Simulation summary

1. MgNiPdO4 (Imma): r2SCAN+U avg. on-site spring constant k of Mg 181 N/m, avg. on-site spring constant k of Ni 224 N/m, avg. on-site spring constant k of Pd 609 N/m, avg. on-site spring constant k of O 225 N/m